Calculated properties

Cu2ZnSnS4 [P-42m]
functional: PET-OMAD-S (machine-learned potential)
unit cell volume: 155.1 Å³
number of atoms in the cell: 8

EuAuTeF [P4/nmm]
functional: DFT-r2SCAN
volume of the unit cell (Z = 2): 174.8 Å³

Ir1 Sb1 Zr1 [P-62m]
functional: PET-MAD-S 1.6 (machine-learned potential)
conventional cell volume (Z = 3): 174.6 Å³

orthorhombic LaInO3 [Pnma]
functional: DFT-PBEsol
cell volume (Z = 4): 278.4 Å³

Cs3MoO3H3 [R3]
functional: DFT-r2SCAN
volume of the conventional unit cell (hexagonal axes): 614.6 Å³
number of formula units Z: 3
volume per atom: 20.49 Å³

Ga3 Mn1 [Pm-3m]
functional: DFT-r2SCAN
conventional cell volume (4 atoms): 62.92 Å³

Mg1 Sn1 Te2 [P4/mmm]
functional: DFT-PBE
cell volume V (4 atoms): 120.1 Å³

WMoRuNi [Pmm2]
functional: OFR2
volume of the unit cell (4 atoms): 55.12 Å³

TaPtIn [F-43m]
functional: r2SCAN+SOC
unit-cell volume (Z = 4): 240.6 Å³

RuPt3 [P4/nmm]
functional: DFT-r2SCAN
cell volume V: 119.1 Å³
number of atoms in the cell: 8

Co6 Sc1 Zn6 [Immm]
functional: DFT-r2SCAN
conventional cell volume (Z = 2): 341.9 Å³

Ru3 Ta1 [Pm-3m]
functional: DFT-r2SCAN
cell volume V (Z = 1): 58.04 Å³
volume per atom: 14.51 Å³

BaCaSn2O6 [P4/mmm]
functional: DFT-PBEsol
cell volume: 134.8 Å³
number of atoms in the cell: 10

F6 Hg1 Mn1 Rb1 [Imma]
functional: PBE+U
unit cell volume (36 atoms): 605.9 Å³

KSiHSe [C2/m]
functional: DFT-r2SCAN
unit cell volume (Z = 4): 365.1 Å³

Fe1 Li2 S2 [P3m1]
functional: DFT-PBE
volume of the unit cell (Z = 1): 79.45 Å³

Cd1 Hf4 Rh1 [P4/mmm]
functional: DFT (LDA)
cell volume V (6 atoms): 114.4 Å³
volume per atom: 19.07 Å³

Li4In3AlSi4 [P-43m]
functional: r2SCAN+rVV10
unit cell volume: 230.4 Å³
number of atoms in the cell: 12
volume per atom: 19.20 Å³

ZnAl2Se4 [I-4]
functional: DFT (LDA)
unit cell volume (Z = 2): 320.5 Å³
volume per atom: 22.89 Å³

ScZrBi [I4/mmm]
functional: DFT-PBEsol
unit cell volume: 280.2 Å³
number of formula units Z: 4

Al7 In1 P8 [P-3m1]
functional: MACE-MPA-0 (machine-learned potential)
cell volume V: 269.7 Å³
number of formula units Z: 1
volume per atom: 16.86 Å³

MgTi2O4 [I4/mmm]
functional: SevenNet-0 (machine-learned potential)
conventional cell volume (14 atoms): 147.9 Å³

Sr4TeSe3 [R-3m]
functional: DFT-PBEsol
unit cell volume (hexagonal axes): 749.5 Å³
number of atoms in the cell: 24

Br5 Mn1 Pd1 Rb1 [P2_1/m]
functional: r2SCAN+U+rVV10
volume of the unit cell (16 atoms): 482.7 Å³

Bi1 Br1 Mn1 Se2 [Pnma]
functional: DFT-HSE06
remark: not the ground state
volume of the unit cell: 534.0 Å³
number of formula units Z: 4

Hf3SnO8 [P-43m]
functional: PET-OMAD-S (machine-learned potential)
unit cell volume (12 atoms): 130.9 Å³
volume per atom: 10.91 Å³

B6 P1 [R-3m]
functional: BLYP
unit cell volume (hexagonal axes): 375.5 Å³
number of formula units Z: 6

As2 Ba1 Ni1 V1 [I-4m2]
functional: PET-OMat-S (machine-learned potential)
unit-cell volume (Z = 2): 214.2 Å³

ordered CsI0.5Br0.5 [R-3m]
functional: r2SCAN+rVV10
conventional cell volume (hexagonal axes): 618.5 Å³
number of atoms in the cell: 12

B3 Ge1 Na1 O7 [Pna2_1]
functional: DFT-r2SCAN
unit cell volume (Z = 4): 570.2 Å³

Al4 B12 La3 [I4/mmm]
functional: DFT-PBE
cell volume (Z = 2): 493.6 Å³

4H-ZnS [P6_3mc]
functional: Stillinger-Weber (force field)
conventional cell volume (8 atoms): 157.9 Å³